{"compound": "ordered Ba₀.₅Sr₀.₅TiO₃", "space_group": "P4mm", "method": "DFT-PBEsol", "volume of the unit cell (10 atoms) [Å³]": 122.9}
{"compound": "CoFe₂Ge", "space_group": "P4/mmm", "method": "PET-OMat-S (machine-learned potential)", "cell volume (4 atoms) [Å³]": 47.40, "volume per atom [Å³]": 11.85}